Simulation summary

HgBe2Te3 (Fdd2), temperature: 900, bands: hse06, carriers: holes, doping: 19
functional: AMSET without the carriers' screening of phonons (r2SCAN's bands fitted to HSE06's, with spin-orbit coupling)
Seebeck coefficient with 10¹⁹ holes per cm³ at 900 K by AMSET: 394 μV/K
peak power factor with holes at 900 K by AMSET: 11.4 μW/(cm K²)
peak power factor with holes at 900 K by AMSET along the best axis: 14.9 μW/(cm K²)
ratio of the best axis's peak power factor with holes at 900 K by AMSET to the worst axis's at that doping: 2.1
peak figure of merit with holes at 900 K for an assumed lattice: 0.70

Ta3B2 (P4/mbm)
functional: SG4
density of states within about 0.2 eV of the Fermi level: 0.261 states/eV per atom

Li2Pt(OH)6 (P-3), mobile holes (h⁺)
functional: r2SCAN + spin-orbit coupling
remark: The holes are so heavy that they may hop rather than move in bands, which the calculation assumes
Seebeck coefficient at 300 K (doping 1e+18 per cm³): 819 μV/K
Seebeck coefficient at 300 K (doping 1e+19 per cm³): 621 μV/K
Seebeck coefficient at 300 K (doping 1e+20 per cm³): 422 μV/K
Seebeck coefficient at 300 K (doping 1e+21 per cm³): 222 μV/K

MgMoO4 (Cmcm), evaluated at temperature T = 300 K
functional: r2SCAN
frequency below which heat is carried in 100 nm grains (50%): 100 cm-1
frequency below which heat is carried in 100 nm grains (90%): 280 cm-1

CdO (Fm-3m)
functional: HSE06
calculated least direct gap: 2.27 eV
measured: smallest direct gap 2.29 eV (polycrystal, optical, degenerate n-type, annealed at 1000 C, Burstein-shifted, photocurrent spectroscopy)

Y6PdBr10 (P-1)
functional: HSE06 + spin-orbit coupling
undoped Seebeck coefficient (best conducting, 600 K): -307 μV/K
undoped Seebeck coefficient (best conducting, 900 K): -287 μV/K
undoped Seebeck coefficient (second, 600 K): -263 μV/K
undoped Seebeck coefficient (second, 900 K): -263 μV/K
undoped Seebeck coefficient (third, 600 K): -322 μV/K
undoped Seebeck coefficient (third, 900 K): -284 μV/K

film of TiSi2(111) [Fddd] on SnO2(100) [P42/mnm], coincidence cell 2
functional: r2SCAN+rVV10
remark: this method failed a lab check: work of separation
work of separation: 2.37 J/m²

ZnBe2S3 (Fdd2)
functional: r2SCAN
remark: signs depend on the cell's orientation
ions' part of the Pockels coefficient (r13): -0.21 pm/V
ions' part of the Pockels coefficient (r23): 0.23 pm/V
ions' part of the Pockels coefficient (r42): 0.27 pm/V
ions' part of the Pockels coefficient (r51): -0.32 pm/V
ions' part of the Pockels coefficient (r33): -0.04 pm/V